Calculated properties

GFN1-xTB (tight binding) predicts that VNb7 (P4/mmm, no. 123) has a unit cell volume (Z = 1) of 141.1 Å³.
r2SCAN+rVV10 gives CuUO3Cl (Imma, no. 74) a unit cell volume (Z = 4) of 426.0 Å³.
optB86b-vdW predicts that diamond cubic Si (Fd-3m) has a conventional cell volume of 162.5 Å³ and a number of atoms in the cell of 8.
SOGGA predicts that Zr2AgAuZn4 (Amm2, no. 38) has a cell volume V (Z = 2) of 262.3 Å³ and a volume per atom of 16.40 Å³.
mBEEF predicts that Au2In (I4/mmm) has a conventional cell volume of 113.1 Å³, a number of formula units Z of 2 and a volume per atom of 18.85 Å³.
r²SCAN predicts that Pt5Cu4 (I4/mmm) (remark: doubtful: two programs disagree under PBEsol) has a unit cell volume (Z = 2) of 248.1 Å³.
HSE06 gives In3Ga2Al2Sb7 (I-4m2, no. 119) a cell volume V (28 atoms) of 884.4 Å³.
r²SCAN gives Ca2PbO4 (Pbam, no. 55) a unit cell volume (Z = 2) of 193.2 Å³ and a volume per atom of 13.80 Å³.
r2SCAN+rVV10 predicts that CsKGeI6 (I-4, no. 82) has a unit-cell volume (Z = 2) of 720.7 Å³ and a volume per atom of 40.04 Å³.
PET-OMat-S (machine-learned potential) predicts that CdZnS2 (P3m1, no. 156) has a unit cell volume (4 atoms) of 92.42 Å³.
MACE-MPA-0 (machine-learned potential) predicts that TiS2 (Pbcn, no. 60) has a volume of the conventional unit cell of 233.6 Å³, a number of atoms in the cell of 12 and a volume per atom of 19.47 Å³.
r²SCAN gives ScHf2NbAu2 (P4/mmm, no. 123) a unit-cell volume (6 atoms) of 117.3 Å³.
r2SCAN+U predicts that spinel Fe2GeO4 has a unit-cell volume of 600.3 Å³ and a number of formula units Z of 8.
PET-MAD-S 1.6 (machine-learned potential) gives TaMoW8 (P-1, no. 2) a cell volume (10 atoms) of 160.9 Å³.
PET-OMAD-S (machine-learned potential) predicts that Pt3Hg (Pm-3m, no. 221) has a cell volume V (Z = 1) of 63.99 Å³.
r²SCAN predicts that B11 TiAg (P4/nmm, no. 129) has a unit cell volume of 68.51 Å³ and a number of formula units Z of 2.
HSE06 predicts that Sr7Ga2Sn23O32 (P1, no. 1) has a cell volume V of 1233 Å³, a number of atoms in the cell of 64 and a volume per atom of 19.27 Å³.
r²SCAN gives Be2(BO3)Br (R-3c, no. 167) a cell volume (hexagonal axes) of 563.2 Å³, a number of formula units Z of 6 and a volume per atom of 13.41 Å³.
HSE06 predicts that LiCrTe2 (R-3m, no. 166) has a unit cell volume (hexagonal axes) of 349.4 Å³, a number of atoms in the cell of 12 and a volume per atom of 29.12 Å³.
r²SCAN gives YNiAl (P-62m) a cell volume (9 atoms) of 162.5 Å³.
rev-vdW-DF2 gives cubic CsO4Cl a cell volume of 494.1 Å³ and a number of formula units Z of 4.
r2SCAN+rVV10 gives NaMoAl2F6 (Fm-3m, no. 225) a conventional cell volume of 609.3 Å³ and a number of atoms in the cell of 40.
PBEsol predicts that Sr2PdGa3 (Pmm2, no. 25) (remark: doubtful: it relaxed to a cell whose proportions differ from the given one's by over 8%) has a cell volume of 144.3 Å³ and a number of formula units Z of 1.
r²SCAN predicts that NaCe2Y5Th2N10 (P3m1) has a volume of the conventional unit cell of 313.8 Å³ and a number of atoms in the cell of 20.
PBEsol gives MgWO4 (P21/c, no. 14) a unit-cell volume of 649.3 Å³ and a number of atoms in the cell of 24.
r2SCAN+rVV10 gives BaSi2O5 (P-3, no. 147) a conventional cell volume (Z = 2) of 221.6 Å³.
HSE06 predicts that Ag8CuSn2 (C2/m, no. 12) has a conventional cell volume (22 atoms) of 399.1 Å³ and a volume per atom of 18.14 Å³.
PET-OMAD-S (machine-learned potential) predicts that beta-NaFeO2-type ZnGeN2 has a unit-cell volume (Z = 4) of 181.1 Å³.
SevenNet-l3i5 (machine-learned potential) gives BiAlO3 (I4/mcm, no. 140) a unit cell volume (20 atoms) of 219.2 Å³.
r2SCAN+rVV10 predicts that YBiTe4 (P4/nmm) has a unit cell volume (12 atoms) of 363.6 Å³ and a volume per atom of 30.30 Å³.
WC predicts that A15 Mo3Al (Pm-3n, no. 223) has a cell volume (Z = 2) of 120.4 Å³.
r2SCAN+rVV10 gives Cs2KCa2Br7 (I4/mmm, no. 139) a conventional cell volume of 910.6 Å³, a number of formula units Z of 2 and a volume per atom of 37.94 Å³.